Simulation summary

r²SCAN+rVV10 gives a film of ZrMo2 (111) on Sb2Te2Se (0001) (remark: this method failed a lab check: work of separation) a work of separation of 2.81 J/m².
r²SCAN+rVV10 gives a film of MgSiAs2 (101) on BiCuS2 (001) a work of separation of 0.61 J/m², a shortest distance across of 2.41 Å and an interface dipole of 0.05 eV.